Calculated properties

tetragonal MoGe2, +1% biaxial strain in the (001) plane; PET-MAD-S 1.6 (machine-learned potential); lowest optical phonon at the zone centre (negative if imaginary): 174.5 cm⁻¹
Al8C3Si3 (Cm, No. 8); DFT (PBE); formation energy: 0.15 eV per atom
Fe2O3 (P1, No. 1); r²SCAN+U; magnetisation: 0.00 T; lead of parallel spins over the best other order: -211.5 meV per magnetic atom [measured: Fe2O3 (γ (maghemite)): saturation magnetisation 0.52 T (saturation)]
SrY4In5 (P4/mmm, No. 123); DFT (PBE); density: 6.02 g/cm³; energy above competing phases: 8 meV/atom; cohesive energy: 3.48 eV/atom; states at Fermi level: 0.65 per eV per atom